With optB88-vdW, we obtain for RhPt (space group Pm-3m, cubic) a unit-cell volume of 30.60 Å³, a number of atoms in the cell of 2 and a volume per atom of 15.30 Å³.
Calculations on Sn(PO4)F (space group C2/c, monoclinic) with r²SCAN yield a volume of the conventional unit cell (28 atoms) of 367.4 Å³ and a volume per atom of 13.12 Å³.
With PET-OMAD-S (machine-learned potential), we obtain for ZnHg3S2TeSe (space group Imm2, orthorhombic) a unit cell volume of 854.6 Å³ and a number of formula units Z of 4.
With PBE+U, we obtain for RbAlVO4 (space group Cm, monoclinic) a volume of the unit cell (28 atoms) of 496.2 Å³.
With r²SCAN, we obtain for Ru2HfGa (space group P4/mmm, tetragonal) a conventional cell volume of 60.76 Å³ and a number of atoms in the cell of 4.
Calculations on Ta7Mo (space group I4/mmm) with r²SCAN yield a volume of the conventional unit cell of 282.9 Å³ and a number of atoms in the cell of 16.
With PET-OMat-S+D3(BJ) (machine-learned potential), we obtain for NdOI (space group P4/nmm, tetragonal) a unit cell volume of 149.7 Å³ and a number of formula units Z of 2.
Calculations on chiolite Na5Al3F14 with r²SCAN+D4 yield a volume of the unit cell (Z = 2) of 497.6 Å³.
With r²SCAN, we obtain for La2PdPtGe2N2 (space group P-4m2, tetragonal) a conventional cell volume (8 atoms) of 141.0 Å³.
With r²SCAN+D3(BJ)-ATM, we obtain for Sr4AsBiO (space group I4mm, tetragonal) a conventional cell volume of 412.9 Å³ and a number of atoms in the cell of 14.
Calculations on MgRh2NiC (space group P4/mmm, tetragonal) with rev-vdW-DF2 yield a unit cell volume (5 atoms) of 62.01 Å³.
With rev-vdW-DF2, we obtain for Pb3Zn2Se2Te3 (space group Cm, monoclinic) a cell volume V of 660.0 Å³ and a number of atoms in the cell of 20.
With optB88-vdW, we obtain for Sn3Se2Te (space group P-3m1, trigonal) a unit-cell volume (Z = 1) of 182.2 Å³.
With PET-OMat-S+D3(BJ) (machine-learned potential), we obtain for GeSi2O6 (space group C222, orthorhombic) a conventional cell volume (18 atoms) of 264.5 Å³.
Calculations on CoPd5C2 (space group C2, monoclinic) with MACE-MPA-0 (machine-learned potential) yield a cell volume of 207.0 Å³ and a number of atoms in the cell of 16.
Calculations on La4Ti2Zn2BiAs3O4 (space group Fmm2, orthorhombic) with SevenNet-l3i5 (machine-learned potential) yield a volume of the unit cell (Z = 4) of 1312 Å³ and a volume per atom of 20.50 Å³.